DFT results

With r²SCAN+U, we obtain for Mn3Mg5O8 in R-3m a net moment of 0.0 μB/atom. With r²SCAN+U+rVV10, we obtain for Mn4(C2O4)(PO4)2·2H2O in P21/c a net moment of 0.0 μB/atom. With DFT-LDA, we obtain for CuRu2Co in P4/mmm a net moment of 0.2 μB/atom. Calculations on MoPNSe3 in C2/m with r²SCAN+rVV10 yield a net moment of 0.0 μB/atom. With r²SCAN+rVV10, we obtain for TcMo8S15 in P3m1 a net moment of 0.0 μB/atom. Calculations on Pt4Co3Fe3 in P3m1 with HSE06 hybrid DFT yield a net moment of 1.8 μB/atom. With r²SCAN+U, we obtain for MnK3F6 in P21/c a net moment of 0.4 μB/atom. Calculations on CrInO2 in C2/m ((010) plane strained biaxially by +1.5%) with GGA-PBEsol yield a net moment of 0.0 μB/atom. With r2SCAN meta-GGA, we obtain for Ta4CN3 in Pm-3m a net moment of 0.0 μB/atom. Calculations on PdRhNi in I4mm with r2SCAN meta-GGA yield a net moment of 0.8 μB/atom. Calculations on Ni2Pt3Fe2 in Cm with r2SCAN meta-GGA yield a net moment of 1.2 μB/atom. Calculations on Co3Fe5B8 in Cm with r2SCAN meta-GGA (remark: doubtful) yield a net moment of 0.5 μB/atom. Calculations on Co5V in Cmmm with r2SCAN meta-GGA yield a net moment of 1.1 μB/atom. With HSE06 hybrid DFT, we obtain for MnPbBa2O6 in P-3m1 (moments aligned ↑↑↓) a net moment of 0.1 μB/atom. Calculations on Ba5Al6 in P-6m2 with r2SCAN meta-GGA yield a net moment of 0.1 μB/atom. With r²SCAN+U, we obtain for Rb2MnZr3O8 in R3m a net moment of 0.0 μB/atom.